DFT results

Within r2SCAN+rVV10, RbLiNpCl5 in C2/c is found to have a formation energy from the elements of -2.31 eV atom⁻¹.
monoclinic indium orthovanadate in C2/m was studied in r²SCAN, where its formation energy from the elements equals -2.27 eV atom⁻¹.